Calculated properties

Task: estimate the r²SCAN result for Gd$_{2}$Pd$_{2}$Sn (space group P4/mbm, no. 127).
Answer: total magnetic moment 0.00 μB/formula unit

Q: What does GGA-PBEsol give for Fe2P-type palladium silicide?
A: The net moment per formula unit is 0.00 μB.

Task: estimate the r²SCAN+rVV10 result for HgGaBSe$_{4}$ (space group I-4, no. 82).
Answer: magnetic moment per formula unit 0.00 μB

Task: estimate the r²SCAN+rVV10 result for Ti$_{13}$Se$_{8}$S$_{18}$ (space group P-3m1, no. 164).
Answer: magnetic moment 0.00 μB/formula unit

Q: What does GGA-PBEsol give for BaEu$_{4}$Y$_{4}$ (space group I4/mmm, no. 139) (remark: another spin order may be lower)?
A: The total magnetic moment is 30.02 μB per formula unit.

Q: What does r²SCAN+U+rVV10 give for Cs$_{3}$FeCl$_{5}$ (space group Cmcm, no. 63)?
A: The net magnetic moment is 0.00 μB per formula unit.

Task: estimate the v2-sregTM result for W$_{2}$CrFe (space group Fm-3m, no. 225) (remark: another spin order may be lower).
Answer: total spin moment per formula unit 1.80 μB

Task: estimate the r²SCAN result for TaS$_{2}$Cl$_{2}$ (space group C2/m, no. 12).
Answer: total magnetic moment 0.00 μB/formula unit